Q: What does r2SCAN+rVV10 give for AgCr2BiBr8 in I422 (remark: not the ground state)?
A: The electron effective mass m* is 1.03 m_e.

Q: What does r2SCAN + spin-orbit coupling give for free carriers (electrons) in Mg2 Nb2 O7 in C2/m?
A: The maximum power factor divided by relaxation time at 300 K is 6.3 ×10¹⁰ W/(m K² s), the maximum power factor divided by relaxation time at 600 K is 12 ×10¹⁰ W/(m K² s) and the maximum power factor divided by relaxation time at 900 K is 15 ×10¹⁰ W/(m K² s).

Q: What does r2SCAN with HSE06 band edges give for H$_{\mathrm{i}}$ in wolframite-type scandium orthoniobate in P2/c (in the growth that favours it most) (remark: further charges may be stable)?
A: The formation energy with the Fermi level at midgap is 0.11 eV.

Q: What does r2SCAN with HSE06 band edges give for Mn on Si's site in BaSi7P10 in P1 (site 1a at 0.41 0.3 0.74) (remark: further charges may be stable)?
A: The ZPL (e⁻ capture at q = +2) is 0.94 eV, the d$_{FC}$ (electron capture, initial charge state +2) is 0.57 eV, the average phonon energy for electron capture in charge state +2 is 24 meV, the lower limit on the Huang–Rhys factor for electron capture by a center of charge +2 is 23.8 and the classical nonradiative multiphonon (NMP) barrier for electron capture in charge state +2 is 0.06 eV.

Task: estimate the r2SCAN + spin-orbit coupling result for Mg2 N2 Zn1 in C2/m (remark: The undoped crystal's own electrons and holes change the coefficient by 10 μV/K or more up to 10¹⁹ per cm³ at 900 K, and the second set's often at heavier doping and lower temperature too. Those values hang on the gap, and on giving electrons and holes the same relaxation time. r2SCAN usually makes a gap too narrow. HSE06 gives these bands a gap of 1.71 eV).
Answer: σ/τ at zero doping and T = 600 K 0.00057 ×10¹⁸ per Ω m s and σ/τ at zero doping and T = 900 K 0.028 ×10¹⁸ per Ω m s

Q: What does DFT-r2SCAN give for C1 Ge7 in Pmm2 (+3% biaxial strain in the (010) plane, other dimensions held)?
A: The density of electronic states g(E) within roughly 0.2 eV on either side of the Fermi level is 0.061 states/eV per atom, the total energy per atom referenced to zero strain is 20.51 meV atom⁻¹ and the average in-plane stress (tensile positive) is 5.336 GPa.

Q: What does DFT-r2SCAN give for EuAl$_{3}$(BO$_{3}$)$_{4}$ (europium aluminium borate) in C2?
A: The width of the fully spin-polarized energy window below the VBM is 0.12 eV and the E$_{CBM}$(opposite spin) − E$_{CBM}$ is 3.90 eV.

Q: What does DFT-PBEsol give for ordered AlP$_{0.5}$Sb$_{0.5}$ in P3m1 (+3% uniaxial strain along [11-20]) (remark: without LO-TO splitting)?
A: The highest optical phonon frequency at Γ is 407 1/cm.

Q: What does DFT-r2SCAN give for Ca2 Ga4 Rh5 in Fmmm?
A: The shortest Rh–Ga bond length is 2.40 Å and the shortest Ca–Ga bond length is 3.26 Å.

Task: estimate the DFT-r2SCAN result for La2PtAuZn4 in Amm2.
Answer: average volume per atom 20.1 Å³/atom

Task: estimate the strained cells' levels (r2SCAN, without spin-orbit coupling) result for Al1 Bi1 Cd1 Te1 in R3m (temperature: 600, bands: hse06, carriers: holes, doping: 19).
Answer: valence-band deformation potential 2.6 eV

Task: estimate the r2SCAN+U+rVV10 result for Cr1 F10 Sb1 in P2$_{1}$/c.
Answer: elastic constant C$_{44}$ 16.2 GPa, elastic constant C$_{55}$ 14.3 GPa, elastic constant C$_{66}$ 13.7 GPa, elastic constant C$_{15}$ 1.9 GPa, elastic constant C$_{25}$ -0.6 GPa and elastic constant C$_{35}$ 0.9 GPa